Crystal  Space group  Functional  Resistivity times mean free path along worst axis [×10⁻¹⁶ Ω m²]
tetragonal IrZrCa  P4/nmm  r²SCAN  38.5